| Compound | Space group | System | Functional | Remark | Result | experimental value |
|---|---|---|---|---|---|---|
| magnesium rhodium arsenide MgRhAs | P-62m, no. 189 | - | DFT (r2SCAN) | - | average Mg Bader charge 1.67 e; average Rh Bader charge -0.62 e; average As Bader charge -1.04 e | - |
| intermetallic TiNi2 | Immm, no. 71 | - | PBEsol+SOC | - | electronic density of states near the Fermi level (within about 0.2 eV) 0.672 states/eV per atom | - |
| ordered PbGe0.25Sn0.75 | Amm2, no. 38 | -2.4% (010) biaxial strain | hybrid DFT (HSE06) | - | volume per atom 35.6 Å^3/atom | - |
| HfTi2Ni4As4 | Pm | - | HSE06+SOC | - | equilibrium electron-hole pair density of the undoped crystal at 300 K 2.5e+20 cm⁻³; equilibrium electron-hole pair density of the undoped crystal at 600 K 3.3e+20 cm⁻³; equilibrium electron-hole pair density of the undoped crystal at 900 K 4.8e+20 cm⁻³ | - |
| ordered Hg0.5Cd0.5Te | Cm, no. 8 | - | DFT-PBEsol | without LO-TO splitting | highest-frequency Γ mode without LO–TO splitting 149 cm^-1 | - |
| potassium lithium bismuth chloride KLi2BiCl6 | R-3, no. 148 | - | r2SCAN+rVV10 | - | energy above the hull (EAH) 33 meV atom⁻¹; atomization energy per atom 3.26 eV per atom; density 2.84 g/cm^3; formation energy with SOC -1.753 eV per atom | - |
| Bi3B5O12 | Pnma, no. 62 | N_O defect, 4c site at fractional coordinates (0.28, 0.25, 0.55), growth optimized for forming this defect | r2SCAN+rVV10 with HSE06 band edges | - | formation energy for EF in the middle of the band gap 2.44 eV | - |
| manganese tungstate (MnWO4) | P2/c, no. 13 | - | r2SCAN+rVV10 | not the ground state | formation energy from the elements -2.35 eV per atom | formation enthalpy = -1305 kJ/mol (monoclinic, 298 K) |
| intermetallic La3ScIr8 | R3m, no. 160 | - | DFT (r2SCAN) | - | unscreened plasma frequency 2.23 eV; rms band velocity at the Fermi level 3.06 ×10⁵ m/s; ρλ 32.1 ×10⁻¹⁶ Ω m²; minimum unscreened plasma frequency 2.18 eV; largest intraband plasma frequency 2.26 eV; product of resistivity and electron mean free path along the most favourable axis 31.7 ×10⁻¹⁶ Ω m² | - |
| rubidium palladium copper chloride Rb2PdCuCl6 | Fm-3m, no. 225 | - | HISS | - | volume per atom 23.5 Å^3/atom | - |
| rutile-type palladium(II) fluoride | - | - | DFT-PBEsol | without LO-TO splitting | highest-frequency Γ mode without LO–TO splitting 390 cm^-1 | - |
| GaAl6P4As3 | Imm2, no. 44 | Si_P defect (site 2 of 2), 1 in every 8 substituted | r2SCAN+D3(BJ) | - | substitution energy 2.88 eV | - |